With G0W0 with the Bethe-Salpeter equation (from r2SCAN), we obtain for CoTa9O24 (P1) a G0W0-BSE energy of the first direct exciton of 0.98 eV and a first singlet exciton binding energy using G0W0 levels of 1.82 eV.
With G0W0 with the Bethe-Salpeter equation (from r2SCAN), we obtain for CaLaThB3N6 (P-1, #2) a G0W0-BSE energy of the first direct exciton of 3.45 eV.